Within r²SCAN, substitutional silicon on the germanium site (Si_Ge) (12-fold site) in rhombohedral Ge₃La (R3̄m) (11.1% Si doping) is found to have a ⟨d⟩ from the doped site to its 12 NNs of 3.100 Å and a relative variation of the volume per atom of -0.988 %.